CaRuB (P4/nmm) by r2SCAN → unit cell volume (6 atoms) 128.2 Å³
CdPb4Te3Se2 (C2/m) by PBEsol → conventional cell volume 603.9 Å³, number of atoms in the cell 20
NpSc2Rb2S6 (C2/m) by r2SCAN+rVV10 → unit cell volume (Z = 2) 594.0 Å³, volume per atom 27.00 Å³
Al3Ru4W (P4/mmm) by r2SCAN → unit cell volume (Z = 1) 109.3 Å³
SnPb3Se4 (Cmmm) by PET-OMAD-S (machine-learned potential) → unit cell volume (16 atoms) 446.8 Å³
PbGe4Se5 (P3m1) by vdW-DF3-opt2 → cell volume (Z = 1) 243.5 Å³
Ni8Si2P (C2/m) by r2SCAN → cell volume (Z = 2) 238.0 Å³
TiZr3O (Pm-3m) by PBEsol+U → cell volume 87.50 Å³, number of atoms in the cell 5, volume per atom 17.50 Å³
Au2NiMg3 (P4/mmm) by LDA → unit cell volume (Z = 1) 93.13 Å³
ordered Sn0.2Ge0.4Si0.4 (Cm) by PBEsol → volume of the unit cell (20 atoms) 469.9 Å³
Al2Ba3Si3 (Cmcm) by r2SCAN → unit cell volume (32 atoms) 905.0 Å³
V2AuAgO6 (Cmcm) by r2SCAN+U → cell volume 652.0 Å³, number of formula units Z 4
ferroelectric NaNO2 by PBE0 → conventional cell volume 108.0 Å³, number of atoms in the cell 8, volume per atom 13.50 Å³
stannite ZnAg2GeS4 by PBE → volume of the unit cell 352.8 Å³, number of atoms in the cell 16
Na3MoO4Cl (P4/nmm) by r2SCAN → volume of the conventional unit cell 295.0 Å³, number of formula units Z 2
MnNaF3 (Fdd2) by r2SCAN+U → volume of the conventional unit cell (80 atoms) 1142 Å³